First-principles data

At the DFT (r2SCAN) level, CTi3 (space group P-3m1) shows a cell volume V of 114.5 Å³ and a number of atoms in the cell of 8.
According to r2SCAN+rVV10, BaCuInS3 (space group Cmcm) has a cell volume V of 523.7 Å³, a number of formula units Z of 4 and a volume per atom of 21.82 Å³.
At the rMS-RPBEl level, Y2MoO2 (space group I4/mmm) shows a unit-cell volume (10 atoms) of 191.8 Å³.
At the DFT (PBE) level, B2Ho2Ir5 (space group R-3m) shows a cell volume (hexagonal axes) of 814.3 Å³, a number of atoms in the cell of 54 and a volume per atom of 15.08 Å³.
According to DFT (LDA), Ga2NP (space group P3m1) has a unit cell volume of 62.00 Å³, a number of atoms in the cell of 4 and a volume per atom of 15.50 Å³.
At the MACE-MPA-0 (machine-learned potential) level, AsO8TaY2 (space group Cm) shows a unit-cell volume (Z = 2) of 300.6 Å³ and a volume per atom of 12.53 Å³.
At the hybrid DFT (HSE06) level, AlZr2 (space group I4/mcm) shows a volume of the conventional unit cell of 251.7 Å³ and a number of atoms in the cell of 12.
According to PW91, GeTa (space group P6_3/mmc) has a volume of the conventional unit cell (4 atoms) of 88.97 Å³.
At the MACE-MPA-0 (machine-learned potential) level, Ge2MgRu2 (space group I4/mmm) shows a cell volume V (Z = 2) of 172.2 Å³.
According to HSE06+D3, C7H6N4Se (space group P-1) has a volume of the unit cell (Z = 2) of 409.5 Å³.
At the DFT (PBEsol) level, TiV5As2 (space group P-4m2) shows a unit-cell volume of 105.0 Å³ and a number of atoms in the cell of 8.
At the DFT (r2SCAN) level, GeInSc2 (space group P2_1/m) shows a volume of the conventional unit cell of 173.0 Å³ and a number of formula units Z of 2.
At the PBE+D3(BJ) level, GaInSSe (space group P3m1) shows a volume of the unit cell of 201.6 Å³ and a number of formula units Z of 2.
At the PET-OMat-S (machine-learned potential) level, Pt5V3 (space group P4/mmm) shows a unit cell volume of 116.8 Å³ and a number of atoms in the cell of 8.
At the DFT (LDA) level, Ag3NaTe4Zr (space group P-43m) shows a conventional cell volume (Z = 1) of 273.3 Å³ and a volume per atom of 30.37 Å³.
At the PET-OMAD-S (machine-learned potential) level, HgRbS2Tl (space group P2/c) shows a conventional cell volume (Z = 2) of 328.2 Å³.
At the optB88-vdW level, TaTe4W (space group P-6m2) shows a unit cell volume (Z = 1) of 168.3 Å³.
At the DFT (PBEsol) level, AuLuS3Sn (space group Cmcm) shows a unit-cell volume of 546.1 Å³, a number of formula units Z of 4 and a volume per atom of 22.75 Å³.
At the DFT (r2SCAN) level, Ca2Se4Sn (space group Pbam) shows a volume of the conventional unit cell (Z = 2) of 367.8 Å³.
According to DFT (PBE), HgMn5Te6 (space group P3m1) has a volume of the unit cell of 396.8 Å³ and a number of atoms in the cell of 12.
At the DFT (r2SCAN) level, Co5Ga3 (space group Cmmm) shows a unit cell volume of 185.2 Å³ and a number of atoms in the cell of 16.
At the DFT (PBEsol) level, VPd2Au (space group R-3m) shows a volume of the conventional unit cell (hexagonal axes) of 177.4 Å³ and a number of formula units Z of 3.
At the DFT (r2SCAN) level, Ni2O12Th7 (space group I4/mmm) shows a conventional cell volume of 650.2 Å³ and a number of atoms in the cell of 42.
According to DFT (r2SCAN), As3Ti2Zr3 (space group P6_3/mcm) has a unit cell volume (16 atoms) of 286.1 Å³ and a volume per atom of 17.88 Å³.
According to r2SCAN+rVV10, Ru2ScTi (space group Fm-3m) has a volume of the unit cell (Z = 4) of 241.8 Å³.
According to DFT (r2SCAN), Cu2CdO2 (space group I-42d) has a cell volume V of 289.8 Å³ and a number of atoms in the cell of 20.
At the hybrid DFT (HSE06) level, β-CrPO4 (space group Cmcm) shows a cell volume (Z = 4) of 247.9 Å³.
According to DFT (r2SCAN), Sr2RhCoN (space group P4/mmm) has a cell volume V (Z = 1) of 109.4 Å³ and a volume per atom of 21.89 Å³.
At the DFT (r2SCAN) level, Dy2Pd2Ge3 (space group Cmcm) shows a unit cell volume (Z = 4) of 531.7 Å³.
At the DFT (PBEsol) level, LuO2 (space group C2/m) shows a unit cell volume of 143.4 Å³, a number of formula units Z of 4 and a volume per atom of 11.95 Å³.
At the LAK level, ReTa (space group P4/nmm) shows a cell volume V of 67.21 Å³, a number of formula units Z of 2 and a volume per atom of 16.80 Å³.
At the DFT (PBEsol) level, Cs2KGaCl6 (space group F-43m) shows a unit-cell volume (40 atoms) of 1338 Å³.